Q: What does r²SCAN shifted to the HSE06 gap give for Li6WN4 in P42/nmc?
A: The onset of direct absorption at 1 per μm is 4.61 eV, the calculated onset above band gap is 0.31 eV, the onset of direct absorption at 10 per μm is 4.72 eV, the direct absorption at 589 nm is 0.00 per μm and the efficiency of an ideal solar cell 0.5 μm thick by direct absorption is 0.0 %.

Task: estimate the r2SCAN meta-GGA result for Y2WO6 in P2/c (remark: without LO-TO splitting).
Answer: top optical phonon 837 cm⁻¹

Q: What does HSE06 hybrid DFT give for a N$_\text{O}$-Si$_\text{Ga}$ pair in β-Ga$_2$O$_3$ in C2/m?
A: The net spin moment (charge +2) is 0 μB, the net spin moment (charge +1) is 1 μB and the net spin moment (charge 0) is 0 μB.

Task: estimate the r2SCAN meta-GGA result for BHO$_4$Zn$_2$ (10$\bar{1}$) in P2$_1$ (terminated by OH over Zn).
Answer: surface energy 0.65 J/m²

Q: What does DFT (PBEsol) give for LaOSnZn in P4/nmm?
A: The density is 6.66 g/cm³, the energy above competing phases is 39 meV/atom and the states at Fermi level is 0.18 per eV per atom.

Task: estimate the PET-OMat-S+D3(BJ) (machine-learned potential) result for Al$_3$B$_2$In$_2$P$_7$ in R3m.
Answer: energy of formation -0.14 eV per atom

Q: What does r2SCAN meta-GGA give for AgCoS$_2$ in R$\bar{3}$m?
A: The highest mode slope is 4.0 cm-1/GPa, the highest mode Gruneisen parameter is 0.96, the least Gruneisen parameter of modes from 50 cm-1 is -1.0 and the bulk modulus is 97 GPa.

Q: What does r2SCAN meta-GGA give for Ga$_4$Ir$_3$NiSr$_2$ in P$\bar{4}$m2?
A: The colour CIELAB (L*) is 81, the colour CIELAB (a*) is 2, the colour CIELAB (b*) is 3 and the colour CIELAB (C*) is 3.

Task: estimate the r2SCAN meta-GGA result for SrGaO(BO3) in Pbam (remark: elastically unstable).
Answer: elastic constant (C11) 108 GPa, elastic constant (C12) 77.7 GPa, elastic constant (C13) 56.9 GPa, elastic constant (C22) 109 GPa, elastic constant (C23) 60.9 GPa and elastic constant (C33) 150 GPa

Task: estimate the r2SCAN meta-GGA result for GaRh$_5$Sc$_4$ in P4/mmm.
Answer: interband ε2 (0.5 eV) 119, interband ε2 (0.75 eV) 72, interband ε2 (1 eV) 43, interband ε2 (1.25 eV) 25, interband ε2 (1.5 eV) 18 and interband ε2 (2 eV) 13

Task: estimate the r²SCAN+U result for CoCrO$_6$W in P4$_2$nm (at a temperature of 300 K).
Answer: cubic forces at classical thermal displacements percent of harmonic 14, four phonon percent of heat carrying phonons scattering 3 and tunnelling percent of conductivity 1

Task: estimate the optB86b-vdW result for AuCl$_3$K$_4$ in Pm$\bar{3}$m.
Answer: calculated widest gap near the Fermi level 3.839 eV and calculated gap between filled and empty levels 3.839 eV

Task: estimate the r2SCAN meta-GGA result for La$_2$Ni$_{16}$Zn in R3m.
Answer: net moment 0.37 μB per atom

Q: What does r2SCAN meta-GGA give for Ti6C2ON3 in C2/m?
A: The absorption of a small sphere in water (400 to 700 nm) is 28 μm²/μm³ and the absorption of a small sphere in water (700 to 1350 nm) is 4.7 μm²/μm³.

Q: What does r2SCAN meta-GGA give for Ga$_2$IrLaRu in I$\bar{4}$m2?
A: The permittivity at 633 nm (ε1) is 0.43 and the permittivity at 633 nm (ε2) is 21.

Q: What does HSE06 hybrid DFT give for ZrNbGa in P4/nmm?
A: The calculated band gap is 0.00 eV.